r²SCAN+rVV10 shifted to the HSE06 gap run on C12H13CdCl2N5 [P-1, No. 2] finished: refractive index at 589 nm (at 13° from c) = 1.68, refractive index at 589 nm (at 24° from b) = 1.82, refractive index at 589 nm (nearly perpendicular to the bc plane) = 1.94
r2SCAN run on La2GaAlO6 [C2/m], at 300 K finished: lattice thermal conductivity within one 100 nm grain (a) = 3.7 W/(m K), lattice thermal conductivity within one 100 nm grain (b) = 4.6 W/(m K), lattice thermal conductivity within one 100 nm grain (c) = 4.4 W/(m K)
r2SCAN run on Mg2PtSn [P6_3/mmc, No. 194] finished: bulk modulus = 94 GPa
LDA run on cubic perovskite CaZrO3 finished: theoretical smallest direct gap = 3.541 eV
r²SCAN with spin–orbit coupling run on FePtCu2 [Pmm2] finished: orbital moments (spins along a, Pt) = 0.068 μB
r2SCAN run on FeCo4Ni8 [I4/m] finished: net moment = 1.2 μB/atom
PET-OMat-S (machine-learned potential) run on WNbAl10 [P312, No. 149] finished: energy of formation = -0.2 eV/atom
r²SCAN+rVV10 run on CaSnSe3 [R-3, No. 148] finished: elastic constant (C11) = 86.0 GPa, elastic constant (C12) = 47.0 GPa, elastic constant (C13) = 36.7 GPa, elastic constant (C33) = 71.4 GPa, elastic constant (C44) = 21.0 GPa, elastic constant (C14) = -1.3 GPa
r2SCAN run on U2RhIn8 [P4/mmm, No. 123] finished: states at Fermi level with spin-orbit coupling = 0.39 per eV per atom
r2SCAN run on ZrPd6Sn [P4/mmm, No. 123] finished: unscreened plasma energy of free electrons = 3.36 eV, least unscreened plasma energy over polarisations = 3.19 eV, sunlight absorbed by an opaque piece = 40 %, daylight through a 10 nm film = 12 %, width of hyperbolic range = 0.00 eV, mean interband ε2 from 800 to 2500 nm = 31
r²SCAN+rVV10 run on Al2O3(01-12) (R-3c) grown on TaC(100) (Fm-3m) (remark: an idealized interface; this method failed its lab check) finished: inverse interface capacitance with frozen ions = 1.2 m²/F, added equivalent oxide thickness with frozen ions = 0.4 Å
r²SCAN+U+rVV10 run on Tl2WCl6 [I4/mmm] finished: net moment = 0.0 μB/atom